First-principles data

DFT-r2SCAN gives Ga2PdRhCa (I-4m2, No. 119) an interband ε2 (3 eV) of 7.8 and an interband ε2 (5 eV) of 4.8.

DFT-r2SCAN gives RuMn2V (F-43m, No. 216) an interband ε2 (3 eV) of 19 and an interband ε2 (5 eV) of 11.

DFT-r2SCAN gives SrMgSn (Pnma) an interband ε2 (0.5 eV) of 1.7, an interband ε2 (0.75 eV) of 1.2, an interband ε2 (1 eV) of 1.3, an interband ε2 (1.25 eV) of 4.1, an interband ε2 (1.5 eV) of 15 and an interband ε2 (2 eV) of 26.

DFT-r2SCAN gives Ga3IrRu2 (P4/mmm, No. 123) an interband ε2 (0.5 eV) of 37, an interband ε2 (0.75 eV) of 13, an interband ε2 (1 eV) of 7.6, an interband ε2 (1.25 eV) of 6.4, an interband ε2 (1.5 eV) of 5.7 and an interband ε2 (2 eV) of 8.2.

DFT-r2SCAN gives AgRh2B (R3m, No. 160) an interband ε2 (3 eV) of 9.3 and an interband ε2 (5 eV) of 7.3.

DFT-r2SCAN gives V3C2 (Cmcm, No. 63) an interband ε2 (0.5 eV) of 57, an interband ε2 (0.75 eV) of 49, an interband ε2 (1 eV) of 44, an interband ε2 (1.25 eV) of 37, an interband ε2 (1.5 eV) of 33 and an interband ε2 (2 eV) of 24.

DFT-r2SCAN gives Cu2ScAs2 (P-3m1, No. 164) an interband ε2 (3 eV) of 13 and an interband ε2 (5 eV) of 5.7.

DFT-r2SCAN gives NiNbAs2 (Pnma, No. 62) an interband ε2 (0.5 eV) of 50, an interband ε2 (0.75 eV) of 44, an interband ε2 (1 eV) of 39, an interband ε2 (1.25 eV) of 31, an interband ε2 (1.5 eV) of 23 and an interband ε2 (2 eV) of 18.

DFT-r2SCAN gives Mo8TaTi3 (Immm, No. 71) an interband ε2 (0.5 eV) of 54, an interband ε2 (0.75 eV) of 45, an interband ε2 (1 eV) of 34, an interband ε2 (1.25 eV) of 38, an interband ε2 (1.5 eV) of 37 and an interband ε2 (2 eV) of 29.

DFT-r2SCAN predicts that Cu3Ca2Si (R-3m, No. 166) has an interband ε2 (3 eV) of 5.4 and an interband ε2 (5 eV) of 5.9.

DFT-r2SCAN gives ordered NiTe0.5Se0.5 (Amm2, No. 38) an interband ε2 (3 eV) of 7.0 and an interband ε2 (5 eV) of 7.7.

DFT-r2SCAN gives Ga4InNi (P21/m, No. 11) an interband ε2 (3 eV) of 18 and an interband ε2 (5 eV) of 4.5.

DFT-r2SCAN predicts that AlIrV2 (F-43m, No. 216) has an interband ε2 (0.5 eV) of 38, an interband ε2 (0.75 eV) of 9.5, an interband ε2 (1 eV) of 5.4, an interband ε2 (1.25 eV) of 3.7, an interband ε2 (1.5 eV) of 9.1 and an interband ε2 (2 eV) of 21.

DFT-r2SCAN gives InAg3Ca4 (R-3m, No. 166) an interband ε2 (0.5 eV) of 165, an interband ε2 (0.75 eV) of 81, an interband ε2 (1 eV) of 22, an interband ε2 (1.25 eV) of 8.4, an interband ε2 (1.5 eV) of 4.3 and an interband ε2 (2 eV) of 3.9.

DFT-r2SCAN predicts that TiZrN (C2/m, No. 12) has an interband ε2 (3 eV) of 12 and an interband ε2 (5 eV) of 10.

DFT-r2SCAN predicts that AgPt3Sr2Ge4 (P-4m2, No. 115) has an interband ε2 (0.5 eV) of 66, an interband ε2 (0.75 eV) of 50, an interband ε2 (1 eV) of 35, an interband ε2 (1.25 eV) of 22, an interband ε2 (1.5 eV) of 19 and an interband ε2 (2 eV) of 12.

DFT-r2SCAN predicts that Rh5Sc2B2As (P4/mbm, No. 127) has an interband ε2 (3 eV) of 16 and an interband ε2 (5 eV) of 13.

DFT-r2SCAN gives La2Pt4As3P (P-4m2) an interband ε2 (3 eV) of 12 and an interband ε2 (5 eV) of 8.3.

DFT-r2SCAN gives ordered IrGa0.5Al0.5 (Fm-3m, No. 225) an interband ε2 (0.5 eV) of 14, an interband ε2 (0.75 eV) of 27, an interband ε2 (1 eV) of 27, an interband ε2 (1.25 eV) of 22, an interband ε2 (1.5 eV) of 20 and an interband ε2 (2 eV) of 15.

DFT-r2SCAN gives ZnIrAc (P63/mmc, No. 194) an interband ε2 (3 eV) of 15 and an interband ε2 (5 eV) of 3.4.

DFT-r2SCAN predicts that La4Ni3Sn (Pmm2) has an interband ε2 (3 eV) of 14 and an interband ε2 (5 eV) of 6.3.

DFT-r2SCAN predicts that Sc8CO4N3 (R-3m, No. 166) has an interband ε2 (0.5 eV) of 1.7, an interband ε2 (0.75 eV) of 0.64, an interband ε2 (1 eV) of 0.41, an interband ε2 (1.25 eV) of 0.86, an interband ε2 (1.5 eV) of 1.1 and an interband ε2 (2 eV) of 0.77.

DFT-r2SCAN predicts that EuAg5In (Pnma) has an interband ε2 (3 eV) of 5.5 and an interband ε2 (5 eV) of 4.0.

DFT-r2SCAN gives Mg4Ag2Zn3 (P-3m1) an interband ε2 (3 eV) of 6.3 and an interband ε2 (5 eV) of 1.5.